Simulation summary

## Pd(110)/SnSe monolayer
r2SCAN+rVV10 results
remark: the sheet didn't stay whole
energy per unit area to separate the interface into unrelaxed slabs: 3.34 J m⁻²
interfacial spacing: 1.36 Å
contact work function: 4.87 eV
vacuum-level shift ΔE_vac upon sheet adsorption: -0.472 eV

## Al(110)/GaTe monolayer
r2SCAN+rVV10 results
energy per unit area to separate the interface into unrelaxed slabs: 0.431 J m⁻²
interfacial spacing: 2.844 Å
contact work function: 4.124 eV

## Zr(10-10)/TiS3 monolayer
r2SCAN+rVV10 results
remark: the sheet didn't stay whole
energy per unit area to separate the interface into unrelaxed slabs: 9.07 J m⁻²
interfacial spacing: 1.16 Å
contact work function: 3.71 eV
vacuum-level shift ΔE_vac upon sheet adsorption: 1.09 eV

## Td-WTe2/MoSe2 monolayer
r2SCAN+rVV10 results
energy per unit area to separate the interface into unrelaxed slabs: 0.274 J m⁻²
interfacial spacing: 3.49 Å
contact work function: 4.59 eV
vacuum-level shift ΔE_vac upon sheet adsorption: 0.0837 eV